Compound	Space group	Functional	Cell volume per atom [Å^3/atom]
LaZnGa$_4$	P6/mmm	r2SCAN	19.6
ZnNiGeO$_4$	P4$_1$22	r2SCAN+U	10.2
manganese hexafluorotitanate	Fm$\bar{3}$m	PBEsol	15.4
Mg$_2$Cd$_2$S$_3$Se	Cm	PBEsol	24.5